When Y4FeSb in C2/c is calculated with r2SCAN, the unit cell volume (Z = 4) is 663.4 Å³ and the volume per atom is 27.64 Å³.
When TiAl2 in Pmmn is calculated with PBEsol, the volume of the unit cell (Z = 2) is 97.77 Å³ and the volume per atom is 16.30 Å³.